DFT results

## triclinic K$_3$Cu$_3$As$_2$S$_6$ [P-1]
HSE06 results
magnetic moment: 0.00 μB per formula unit

## tetragonal PdSe [P4$_2$/m]
r²SCAN results
magnetic moment: 0.00 μB per formula unit

## Mo2Ni3P [P4332]
r²SCAN results
remark: the magnetic order is undecided
magnetic moment: 0.00 μB per formula unit

## orthorhombic FeNiPt [Cmcm]
PBEsol results
magnetic moment: 4.05 μB per formula unit

## laihunite (Fe$_3$Si$_2$O$_8$)
HSE06 results
magnetic moment: 0.00 μB per formula unit

## hexagonal ZnNi$_5$ [P-62m]
PBEsol results
magnetic moment: 1.92 μB per formula unit

## orthorhombic RbSb [P2$_1$2$_1$2$_1$]
r²SCAN+rVV10 results
magnetic moment: 0.00 μB per formula unit

## hexagonal BaAgBi [P6$_3$/mmc]
r²SCAN results
magnetic moment: 0.00 μB per formula unit